First-principles data

With GGA-PBEsol, we obtain for CdIn7Sn (space group #42) a unit cell volume (Z = 4) of 898.1 Å³.
Calculations on Ru4NiAl5 (space group #12) with r²SCAN yield a volume of the conventional unit cell (Z = 2) of 259.4 Å³ and a volume per atom of 12.97 Å³.
With GGA-PBEsol, we obtain for SrNiSn2Si (space group #107) a volume of the unit cell (Z = 2) of 214.2 Å³ and a volume per atom of 21.42 Å³.
With r²SCAN, we obtain for CePt4Cd (space group #216) a conventional cell volume (Z = 4) of 439.7 Å³.
With r²SCAN, we obtain for MgC2 (space group #187) a volume of the conventional unit cell (Z = 1) of 40.08 Å³.
With GGA-PBEsol, we obtain for KHfCl3 (space group #194) a conventional cell volume of 251.2 Å³ and a number of atoms in the cell of 10.
With r2SCAN+rVV10, we obtain for RbTaMoSe4 (space group #25) a unit cell volume (14 atoms) of 354.2 Å³ and a volume per atom of 25.30 Å³.
Calculations on NdYSc2O6 (space group #73) with r²SCAN yield a volume of the unit cell (80 atoms) of 1116 Å³.
With GGA-PBEsol, we obtain for LaAuS2 (space group #58) a conventional cell volume of 195.7 Å³ and a number of atoms in the cell of 8.
With GGA-PBEsol, we obtain for Sc2InSi2 (space group #127) a cell volume of 182.2 Å³ and a number of formula units Z of 2.
Calculations on RhPt6Ge (space group #69) with r²SCAN yield a cell volume of 483.2 Å³ and a number of atoms in the cell of 32.
With r2SCAN+D4, we obtain for Li3H3P2 (space group #6) (remark: doubtful) a volume of the conventional unit cell (Z = 1) of 113.9 Å³ and a volume per atom of 14.23 Å³.